YSH [P-6m2] was studied in PBEsol, where its unit-cell volume equals 43.57 Å³, its number of atoms in the cell equals 3 and its volume per atom equals 14.52 Å³. Within PET-OMat-S (machine-learned potential), Al2AsSb [R3m] is found to have a unit-cell volume (hexagonal axes) of 321.7 Å³ and a number of formula units Z of 3. SnSiO4 [I41/amd] was studied in MACE-MPA-0+D3(BJ) (machine-learned potential), where its unit-cell volume equals 259.1 Å³ and its number of formula units Z equals 4. Ta5Sn [Cmmm] was studied in r2SCAN, where its unit-cell volume equals 221.3 Å³, its number of atoms in the cell equals 12 and its volume per atom equals 18.44 Å³. Fe3N3H2 [P-1] was studied in r2SCAN, where its unit-cell volume equals 167.8 Å³, its number of formula units Z equals 2 and its volume per atom equals 10.49 Å³. HfV2S4Se2 [P-3m1] was studied in vdW-DF2, where its unit-cell volume (Z = 1) equals 203.9 Å³. MgBe2ZnS4 [P-42m] was studied in HSE06, where its unit-cell volume equals 140.7 Å³ and its number of formula units Z equals 1. FeSi-type ruthenium monosilicide [P213] was studied in r²SCAN+rVV10, where its unit-cell volume (Z = 4) equals 103.5 Å³. E-phase TiNiSi was studied in r2SCAN, where its unit-cell volume (12 atoms) equals 155.4 Å³ and its volume per atom equals 12.95 Å³. Within r2SCAN, MgReB [Fddd] is found to have a unit-cell volume of 651.8 Å³ and a number of formula units Z of 16. Co2Sc2Se5 [Cm] was studied in r²SCAN+rVV10, where its unit-cell volume (108 atoms) equals 2429 Å³ and its volume per atom equals 22.49 Å³. Within PBEsol, K4PtPdC4 [P-3m1] is found to have a unit-cell volume of 234.3 Å³ and a number of atoms in the cell of 10.